{"compound": "orthorhombic Sb2Se3", "system": "O_Se defect, site 4c at 0.21 0.25 0.31", "method": "r²SCAN+rVV10 with HSE06 band edges", "remark": "further charges may be stable", "(0/−2) transition level above the valence band [eV]": 1.28, "(0/−2) transition level below the conduction band [eV]": 0.12}
{"compound": "Si", "system": "Li_i defect", "method": "r²SCAN with HSE06 band edges", "(+1/0) donor level above the valence band [eV]": 1.12, "(+1/0) donor level below the conduction band [eV]": 0.03, "measured": "Si (Fd-3m): defect level below the conduction band 0.03 eV (single crystal, for Li, donor, interstitial), defect level below the conduction band 0.029 eV (for Li, donor, interstitial, ion-implanted, annealed 410 C)"}
{"compound": "Ag3P11", "space_group": "Cm", "system": "Se_P defect, site 2a at 0.81 0 0.04", "method": "hybrid DFT (HSE06)", "(+1/0) donor level above the valence band [eV]": 1.03, "(+1/0) donor level below the conduction band [eV]": 0.41, "(0/−1) acceptor level above the valence band [eV]": 1.08, "(0/−1) acceptor level below the conduction band [eV]": 0.37}
{"compound": "Zr3O3N2", "space_group": "Cmcm", "system": "Nb_Zr defect, site 8f at 0 0.14 0.56", "method": "hybrid DFT (HSE06)", "(+1/0) donor level above the valence band [eV]": 3.19, "(+1/0) donor level below the conduction band [eV]": 0.89, "(0/−1) acceptor level above the valence band [eV]": 3.47, "(0/−1) acceptor level below the conduction band [eV]": 0.61}
{"compound": "rhombohedral BS", "system": "V_B defect", "method": "hybrid DFT (HSE06)", "remark": "further charges may be stable", "(0/−1) acceptor level above the valence band [eV]": 0.21, "(0/−1) acceptor level below the conduction band [eV]": 2.75, "(−1/−2) double acceptor level above the valence band [eV]": 2.76, "(−1/−2) double acceptor level below the conduction band [eV]": 0.19}
{"compound": "AuSbO3", "space_group": "C2/m", "system": "Au_Sb defect", "method": "r²SCAN with HSE06 band edges", "remark": "The perfect crystal gains by a distortion that a defect or a carrier set off in another calculation, so it is probably unstable at 0 K, and these numbers are for the undistorted form", "(0/−1) acceptor level above the valence band [eV]": 0.46}
{"compound": "In2Si2O7", "space_group": "C2/m", "system": "Cl_O defect, site 2c at 0 0 0.5", "method": "hybrid DFT (HSE06)", "remark": "further charges may be stable", "(+1/0) donor level above the valence band [eV]": 4.64, "(+1/0) donor level below the conduction band [eV]": 0.07}
{"compound": "inverse spinel Mg2SnO4", "space_group": "Imma", "system": "Nd_Mg defect, site 4e at 0 0.25 0.64", "method": "hybrid DFT (HSE06)", "remark": "4f levels left out", "(+1/0) donor level above the valence band [eV]": 4.41, "(+1/0) donor level below the conduction band [eV]": 0.07}